First-principles data

compound & space group & functional & result \\
\hline
silver indium disulfide (AgInS2) & P3m1 & r²SCAN+rVV10 & net spin moment 0.00 Bohr magnetons per atom \\
Pt3Ag & I4/mmm & r²SCAN & mass density 18.37 g/cm3; energy relative to the most stable decomposition products 76 meV per atom; atomization energy per atom 4.94 eV/atom; DOS at the Fermi level 1.08 per eV per atom \\